First-principles data

MnHfBr₆ in P-31c
functional: r2SCAN+U+rVV10
average second-order on-site IFC of Mn atoms: 74 N/m
average second-order on-site IFC of Hf atoms: 192 N/m
average second-order on-site IFC of Br atoms: 76 N/m

Pd(BF₄)F in P4/n
functional: r2SCAN meta-GGA
average second-order on-site IFC of Pd atoms: 220 N/m
average second-order on-site IFC of B atoms: 566 N/m
average second-order on-site IFC of F atoms: 200 N/m

Mg₂CdTeSe₂ in Cmc2₁
functional: r2SCAN+rVV10
average second-order on-site IFC of Mg atoms: 93 N/m
average second-order on-site IFC of Cd atoms: 82 N/m
average second-order on-site IFC of Te atoms: 104 N/m
average second-order on-site IFC of Se atoms: 110 N/m

alpha-Li₃BO₃
functional: r2SCAN meta-GGA
average second-order on-site IFC of Li atoms: 84 N/m
average second-order on-site IFC of B atoms: 625 N/m
average second-order on-site IFC of O atoms: 313 N/m

Rb2PbTh2Te6 in C2/m
functional: r2SCAN+rVV10
average second-order on-site IFC of Rb atoms: 27 N/m
average second-order on-site IFC of Pb atoms: 45 N/m
average second-order on-site IFC of Th atoms: 137 N/m
average second-order on-site IFC of Te atoms: 70 N/m

TlF₃ in Pnma
functional: r2SCAN meta-GGA
average second-order on-site IFC of Tl atoms: 244 N/m
average second-order on-site IFC of F atoms: 98 N/m

ScOCl in Pmmn
functional: r2SCAN+rVV10
average second-order on-site IFC of Sc atoms: 247 N/m
average second-order on-site IFC of O atoms: 208 N/m
average second-order on-site IFC of Cl atoms: 83 N/m

NiCoGaO₄ in P4₁22
functional: r2SCAN+U
average second-order on-site IFC of Ni atoms: 250 N/m
average second-order on-site IFC of Co atoms: 481 N/m
average second-order on-site IFC of Ga atoms: 320 N/m
average second-order on-site IFC of O atoms: 257 N/m

Sc₂Se₃ in P2₁/m
functional: r2SCAN+rVV10
average second-order on-site IFC of Sc atoms: 128 N/m
average second-order on-site IFC of Se atoms: 108 N/m

full-Heusler Co₂HfSn
functional: r2SCAN meta-GGA
average second-order on-site IFC of Co atoms: 125 N/m
average second-order on-site IFC of Hf atoms: 206 N/m
average second-order on-site IFC of Sn atoms: 184 N/m

BaCa4Cu2N4 in P4/ncc
functional: r2SCAN meta-GGA
average second-order on-site IFC of Ba atoms: 67 N/m
average second-order on-site IFC of Ca atoms: 119 N/m
average second-order on-site IFC of Cu atoms: 178 N/m
average second-order on-site IFC of N atoms: 152 N/m

Ruddlesden–Popper NaLaTiO₄
functional: r2SCAN meta-GGA
average second-order on-site IFC of Na atoms: 35 N/m
average second-order on-site IFC of La atoms: 200 N/m
average second-order on-site IFC of Ti atoms: 478 N/m
average second-order on-site IFC of O atoms: 180 N/m

Er₃O₂F₅ in Pnma
functional: r2SCAN meta-GGA
average second-order on-site IFC of Er atoms: 282 N/m
average second-order on-site IFC of O atoms: 217 N/m
average second-order on-site IFC of F atoms: 109 N/m

KAuS in Cmcm
functional: r2SCAN+rVV10
average second-order on-site IFC of K atoms: 31 N/m
average second-order on-site IFC of Au atoms: 128 N/m
average second-order on-site IFC of S atoms: 135 N/m

ZnScAlO4 in Imma
functional: r2SCAN meta-GGA
average second-order on-site IFC of Zn atoms: 153 N/m
average second-order on-site IFC of Sc atoms: 317 N/m
average second-order on-site IFC of Al atoms: 276 N/m
average second-order on-site IFC of O atoms: 228 N/m

Mg₂ScMoO₆ in P1
functional: r2SCAN+U
average second-order on-site IFC of Mg atoms: 165 N/m
average second-order on-site IFC of Sc atoms: 260 N/m
average second-order on-site IFC of Mo atoms: 524 N/m
average second-order on-site IFC of O atoms: 206 N/m